First-principles data

zinc-blende CdTe by revPBE+D3(BJ) → hole mass (harmonic mean over directions) 0.170 m_e [experiment: hole mass 0.66 m_e (zincblende)]
CaHg2Ge2 (space group I4/mmm) by r2SCAN → net moment 0.00 μB per atom
Ti4MoAs4 (space group I4/m) by r2SCAN → density 5.81 g/cm³, cohesive energy 4.84 eV/atom, states at Fermi level 0.65 per eV per atom
HfSiSe (space group P4/nmm), wavelength: 633, thickness: 10 by PBEsol, from the optical spectrum → plasma energy of the free electrons 2.92 eV
K3Si5B11 (space group Cm) by r2SCAN+rVV10 → net moment 0.00 μB per atom
MnO2 (space group I41/amd) by r2SCANh → calculated band gap 1.58 eV [experiment: MnO2 (β, P42/mnm): band gap 0.26 eV]
Na2BaAs2 (space group I4/mmm) by r2SCAN → energy of formation -0.84 eV per atom
zinc-doped AlSb with a dopant concentration of 10^19.95 cm⁻³, grown at 900 °C and anion share 0.6 by HSE (33% exact exchange) with PBEsol spin-orbit shift → acceptor level 0.0337 eV
Ba2NaOsO6 (space group Fm-3m), Zr substituting for Ba, 1 in 8 by PBE → change in volume per atom 2.136 %
HgTe (space group F-43m) by PBEsol → bulk modulus 42 GPa [experiment: bulk modulus 42.3 GPa (zincblende)]
hexagonal Na3Sb(0001) surface, slab thickness = 14.3 Å by SCAN → surface ionization energy 2.90 eV [experiment: Na3Sb (P63/mmc): surface ionisation energy 3.1 eV (film, effective photoemission threshold of photocathode)]
MgSn2O3 (space group P21/m), (010) surface, 6.0 Å film by PET-OMat-S+D3(BJ) (machine-learned potential) → surface energy 0.85 J/m²
BaPt2Zn3 (space group P6/mmm) by r2SCAN → energy of formation -0.60 eV per atom
ordered Al0.25In0.75N (space group Cm) by PBEsol → density 6.283 g/cm³, mean distance to the nearest neighbour 2.021 Å, lattice constant a 12.59 Å, lattice constant b 3.418 Å, lattice constant c 5.939 Å, β of the conventional cell 117.8 °
Tl2Mn3Se4 (space group Cm) by HSE06 → calculated band gap 2.01 eV
LuMo6Se8 (space group R-3) by r2SCAN, from the optical spectrum → plasma energy of the free electrons 1.27 eV
Li7Ag5Se6 (space group C2) by HSE06 → calculated band gap 1.85 eV
KPdSbO5 (space group C2/m) by r2SCAN+rVV10 → density 4.61 g/cm³, energy above competing phases 53 meV/atom, cohesive energy 4.09 eV/atom
PdSiSe (space group Pca21) by PBEsol → density 6.81 g/cm³
Cu2ZrIn (space group Fm-3m) by r2SCAN, harmonic → lowest optical phonon at Γ (negative if imaginary) by r2SCAN 132 cm⁻¹, highest phonon at Γ without the LO shift by r2SCAN 192 cm⁻¹, lowest phonon among the waves that double the cell (negative if imaginary) by r2SCAN 68 cm⁻¹, frequency of the most imaginary phonon by r2SCAN (negative, or 0 if there is none) 0 cm⁻¹, top of the phonon spectrum by r2SCAN 218 cm⁻¹, mean phonon frequency by r2SCAN 138 cm⁻¹
NaHfON (space group P3m1) by r2SCAN → density 7.58 g/cm³, cohesive energy 5.95 eV/atom
NbWS2Se2 (space group Cm), sheet, 2 layers by PBE+D3(BJ) → cleavage energy 0.65 J/m²
MgV2O6 (space group C2/c) by PBEsol → density 3.02 g/cm³
Sr2PbSnO6 (space group P4/mmm) by MACE-MPA-0 (machine-learned potential) → lowest optical phonon at the zone centre (negative if imaginary) -179.7 cm⁻¹
SrCdGeS4 (space group Ama2) by r2SCAN → energy of formation -1.17 eV per atom
Tb2NiAsP (space group P63/mmc) by r2SCAN → volume 19.8 Å³ per atom
Hf4CN3 (space group Pm-3m), neutral N self-interstitial (N_i), 32-atom supercell by r2SCAN → largest shift of a host atom 0.223 Å
BaRu2Sb2 (space group I4/mmm) by r2SCAN → density 7.86 g/cm³, energy above competing phases 50 meV/atom, cohesive energy 4.47 eV/atom, states at Fermi level 0.32 per eV per atom
Pt3PbBiS2 (space group R-3m) by r2SCAN → net moment 0.00 μB per atom
FeGeS (space group P21/c) by r2SCAN, of the electrons alone → refractive index 4.597, birefringence 0.409
SrF2 (space group I4/mmm), (001) biaxial strain, ε_∥ = -2.25% by PBEsol → lattice constant a 3.987 Å, lattice constant c 5.850 Å
BaCd2Sb2 (space group P-3m1) by r2SCAN → bulk modulus 41 GPa